Calculated properties

When Cr2Ti2HfN5 in R-3m, rhombohedral is calculated with PBEsol (remark: not the ground state), the cell volume V (hexagonal axes) is 280.7 Å³, the number of atoms in the cell is 30 and the volume per atom is 9.356 Å³.
We ran PBE on Cu2Sb-type ZnMnSb and found that its cell volume V is 106.0 Å³ and its number of atoms in the cell is 6.
We ran GFN1-xTB (tight binding) on SiGe7 in P-4m2, tetragonal and found that its cell volume V is 192.3 Å³ and its number of atoms in the cell is 8.
We ran PET-MAD-S 1.6 (machine-learned potential) on GaInN2 in P3m1, trigonal and found that its cell volume V is 53.77 Å³ and its number of atoms in the cell is 4.
When VCsBr6 in C2/m, monoclinic is calculated with HSE06, the cell volume V is 618.5 Å³, the number of formula units Z is 2 and the volume per atom is 38.66 Å³.
When Sn2CuPd2Au in P3m1, trigonal is calculated with PBEsol, the cell volume V is 99.99 Å³ and the number of formula units Z is 1.
We ran HSE06 on CdP4 in P21/c and found that its cell volume V is 206.4 Å³ and its number of formula units Z is 2.
When ZnPbSSe in P3m1, trigonal is calculated with LDA (remark: doubtful: the cell's symmetry or starting geometry may have kept it from a lower structure), the cell volume V is 86.03 Å³ and the number of atoms in the cell is 4.
We ran LDA on Sn5Ge7Si4 in P3m1, trigonal and found that its cell volume V is 390.7 Å³ and its number of formula units Z is 1.
When MoW2Si6 in C222, orthorhombic is calculated with PET-MAD-S 1.6+D3(BJ) (machine-learned potential), the cell volume V is 234.8 Å³, the number of formula units Z is 2 and the volume per atom is 13.04 Å³.
When PtSn2NbSe8 in P2/m, monoclinic is calculated with r²SCAN+D3(BJ), the cell volume V is 296.5 Å³ and the number of atoms in the cell is 12.
When Au4Cr in I4/m, tetragonal is calculated with HSE06 (remark: not the ground state), the cell volume V (10 atoms) is 173.1 Å³ and the volume per atom is 17.31 Å³.
We ran EAM (force field) on hcp Al and found that its cell volume V (2 atoms) is 33.97 Å³ and its volume per atom is 16.98 Å³.
When Au5Zn4Al in P4/mmm is calculated with PBEsol, the cell volume V (10 atoms) is 154.2 Å³.
We ran PET-OMat-S (machine-learned potential) on FeS in P63mc, hexagonal and found that its cell volume V (Z = 2) is 65.79 Å³.
When LaB3O6 in R3, rhombohedral is calculated with r2SCAN, the cell volume V (hexagonal axes) is 262.2 Å³ and the number of formula units Z is 3.
We ran rev-vdW-DF2 on Fe2P-type Pd2Ge and found that its cell volume V (9 atoms) is 136.0 Å³.
When Sc2LiO3 in P-3m1, trigonal is calculated with PBEsol, the cell volume V (6 atoms) is 61.56 Å³ and the volume per atom is 10.26 Å³.
We ran HSE06 on InAlGaAs2P in Cm and found that its cell volume V is 572.0 Å³ and its number of atoms in the cell is 24.
When AuSrSi3 in I4mm, tetragonal is calculated with PBE, the cell volume V (Z = 2) is 197.4 Å³.
When Cd2SSe in R-3m, rhombohedral is calculated with LDA, the cell volume V (hexagonal axes) is 245.1 Å³ and the number of formula units Z is 3.
When FeGa(AsO4)2 in C2 is calculated with r²SCAN+U, the cell volume V is 368.9 Å³ and the number of atoms in the cell is 24.
We ran Stillinger-Weber (force field) on ZnCdTe2 in P3m1, trigonal and found that its cell volume V is 496.2 Å³ and its number of atoms in the cell is 16.
When AlGaInP3 in P3m1, trigonal is calculated with PBE, the cell volume V (Z = 1) is 135.8 Å³.